Simulation summary

| crystal | symmetry | method | result |
|---|---|---|---|
| orthorhombic Cu2BiScSe4 | Amm2 | HSE06 | cell volume V 405.5 Å³; number of atoms in the cell 16 |
| Ni4GeSi | P-6m2 | SevenNet-l3i5 (machine-learned potential) | cell volume V (6 atoms) 68.43 Å³; volume per atom 11.41 Å³ |
| Zr2W3Al | Amm2 | r2SCAN | cell volume V (24 atoms) 439.2 Å³ |
| rhombohedral BiSb2Te4 | R-3m | r2SCAN+rVV10 | cell volume V (hexagonal axes, 21 atoms) 688.8 Å³ |
| tetragonal YRu2Si2 | I4/mmm | SevenNet-0 (machine-learned potential) | cell volume V (Z = 2) 168.3 Å³ |
| orthorhombic NbW2Al6 | C222 | PBEsol | cell volume V 280.3 Å³; number of atoms in the cell 18; volume per atom 15.57 Å³ |
| orthorhombic Y2Ni3Ge3Si2 | Ibam | PBE | cell volume V (40 atoms) 639.2 Å³ |
| tetragonal FeNiO2 | P4/mmm | PBEsol | cell volume V (Z = 1) 37.02 Å³ |
| trigonal ScZr2N3 | P-3m1 | AM05 | cell volume V (6 atoms) 69.48 Å³ |
| triclinic C16H12MnN2O4 | P-1 | r2SCAN+rVV10 | cell volume V 327.2 Å³; number of atoms in the cell 35 |
| monoclinic ZnBe4Se5 | C2 | r2SCAN+rVV10 | cell volume V (40 atoms) 722.0 Å³; volume per atom 18.05 Å³ |
| B1 indium mononitride | - | PET-MAD-S 1.6 (machine-learned potential) | cell volume V 100.7 Å³; number of formula units Z 4; volume per atom 12.59 Å³ |
| triclinic ScZr2NbC4 | P-1 | PET-OMAD-S (machine-learned potential) | cell volume V 193.7 Å³; number of atoms in the cell 16 |
| orthorhombic SrCdO2 | Cmmm | HSE06 | cell volume V 359.3 Å³; number of atoms in the cell 24 |
| trigonal MnFeTe2 | P-3m1 | PBEsol | cell volume V (Z = 1) 74.77 Å³ |
| monoclinic BeCdSeTe | Cc | SevenNet-0 (machine-learned potential) | cell volume V 409.4 Å³; number of atoms in the cell 16 |